| formula | symmetry | functional | result |
|---|---|---|---|
| CuLaBaO4 | I4mm | GW (G₀W₀@r2SCAN) | quasiparticle weight at valence top 0.68; quasiparticle weight at conduction bottom 0.63 |
| T′-La2CuO4 | I4/mmm | GW (G₀W₀@HSE06) | quasiparticle weight at valence top 0.77; quasiparticle weight at conduction bottom 0.74 |
| TiZr3Ba4O12 | I4mm | GW (G₀W₀@r2SCAN) | quasiparticle weight at valence top 0.75; quasiparticle weight at conduction bottom 0.77; calculated band gap with spin-orbit coupling 4.52 eV |
| ScLa3O6 | R-3 | GW (G₀W₀@r2SCAN) | quasiparticle weight at valence top 0.76; quasiparticle weight at conduction bottom 0.82 |
| AlInCu2SeS3 | P1 | GW (G₀W₀@r2SCAN) | quasiparticle weight at valence top 0.71; quasiparticle weight at conduction bottom 0.79 |
| lisiguangite (PtCuBiS3) | - | GW (G₀W₀@r2SCAN) | quasiparticle weight at valence top 0.70; quasiparticle weight at conduction bottom 0.76 |